Simulation summary

| Compound | Space group | Functional | Result |
|---|---|---|---|
| monoclinic MnCdS2 | Cm, No. 8 | PBEsol | volume of the conventional unit cell (Z = 2) 178.7 Å³; volume per atom 22.34 Å³ |
| monoclinic Cd2Mg2Se3Te | Cm, No. 8 | revPBE | conventional cell volume 503.1 Å³; number of formula units Z 2 |